First-principles data

crystal & space group & theory & result \\
\hline
BaSr2Ca4Hg & P4/mmm & r²SCAN & cell volume (8 atoms) 353.4 Å³; volume per atom 44.17 Å³ \\
MnIn12 & Im-3 & r²SCAN & conventional cell volume 650.8 Å³; number of formula units Z 2; volume per atom 25.03 Å³ \\
Cd8S7Se & P2/m & CHGNet 0.3.0 (machine-learned potential) & unit-cell volume (16 atoms) 343.5 Å³; volume per atom 21.47 Å³ \\
FeCrO4 & I-4 & r²SCAN+U & unit-cell volume 223.3 Å³; number of atoms in the cell 12; volume per atom 18.61 Å³ \\
ZrSnS4 & Cm & rVV10 & unit cell volume 568.5 Å³; number of atoms in the cell 24 \\
Ga7P6As & R3m & r²SCAN & volume of the conventional unit cell (hexagonal axes, Z = 3) 864.9 Å³ \\
In4GaAsSb4 & R3m & PET-MAD-S 1.6 (machine-learned potential) & volume of the unit cell (hexagonal axes) 972.9 Å³; number of formula units Z 3; volume per atom 32.43 Å³ \\
K3Bi2 & C2/c & PBE & unit cell volume 854.2 Å³; number of formula units Z 4 \\